Task: estimate the DFT-r2SCAN result for monoclinic Ba₂NbF₈ (Cm).
Answer: T_ord (mean field) 40 K, Weiss temperature -40 K, magnon bandwidth W 21 meV and maximum spin-wave velocity 13 km s⁻¹

Q: What does r2SCAN+U+rVV10 give for triclinic RbCu₂SnCl₈ (P1̄)?
A: The T_ord (mean field) is 288 K, the Weiss temperature is 226 K, the magnon bandwidth W is 563 meV and the maximum spin-wave velocity is 31 km s⁻¹.

Task: estimate the DFT-r2SCAN result for cubic Cs₂LiCr(CN)₆ (Fm3̄m).
Answer: T_ord (mean field) 4.0 K, Weiss temperature -12 K, magnon bandwidth W 1.4 meV and maximum spin-wave velocity 1.1 km s⁻¹

Q: What does DFT-r2SCAN give for MgZnMoO4 (Imma)?
A: The T_ord (mean field) is 656 K and the Weiss temperature is -516 K.